DFT results

CSi2 in P-3m1 | Tersoff (force field) | cell volume: 76.69 Å³ | number of atoms in the cell: 6 | volume per atom: 12.78 Å³
Au2SiSe3 in Cmc21 | r²SCAN+D3(BJ) | cell volume (24 atoms): 601.1 Å³ | volume per atom: 25.04 Å³